* CaYAgSe$_3$ in P2$_1$/m, no. 11, hole carriers: r²SCAN + spin-orbit coupling (remark: The undoped crystal's own electrons and holes change the coefficient by 10 μV/K or more up to 10¹⁸ per cm³ at 900 K, and the second set's often at heavier doping and lower temperature too. Those values hang on the gap, and on giving electrons and holes the same relaxation time. r2SCAN usually makes a gap too narrow. HSE06 gives these bands a gap of 1.52 eV) peak τ-scaled power factor σS²/τ at 300 K 8.0 ×10¹⁰ W/(m K² s), peak τ-scaled power factor σS²/τ at 600 K 15 ×10¹⁰ W/(m K² s), peak τ-scaled power factor σS²/τ at 900 K 20 ×10¹⁰ W/(m K² s)
* BiIn$_2$Te$_4$ in P4/nnc, no. 126, conduction-band electrons: r²SCAN + spin-orbit coupling (remark: The undoped crystal's own electrons and holes change the coefficient by 10 μV/K or more up to 10¹⁸ per cm³ at 600 K and up to 10¹⁹ at 900 K, and the second set's often at heavier doping and lower temperature too. Those values, of which some even have their sign reversed, hang on the gap, and on giving electrons and holes the same relaxation time. r2SCAN usually makes a gap too narrow. HSE06 gives these bands a gap of 1.17 eV) peak τ-scaled power factor σS²/τ at 300 K 5.5 ×10¹⁰ W/(m K² s), peak τ-scaled power factor σS²/τ at 600 K 6.4 ×10¹⁰ W/(m K² s), peak τ-scaled power factor σS²/τ at 900 K 7.8 ×10¹⁰ W/(m K² s)
* BaSr5O6 in C2/m, holes: r²SCAN + spin-orbit coupling peak τ-scaled power factor σS²/τ at 300 K 30 ×10¹⁰ W/(m K² s), peak τ-scaled power factor σS²/τ at 600 K 43 ×10¹⁰ W/(m K² s), peak τ-scaled power factor σS²/τ at 900 K 46 ×10¹⁰ W/(m K² s)
* BaBiO$_2$Cl in Cmcm, no. 63, conduction-band electrons: HSE06 + spin-orbit coupling peak τ-scaled power factor σS²/τ at 300 K 11 ×10¹⁰ W/(m K² s), peak τ-scaled power factor σS²/τ at 600 K 23 ×10¹⁰ W/(m K² s), peak τ-scaled power factor σS²/τ at 900 K 32 ×10¹⁰ W/(m K² s)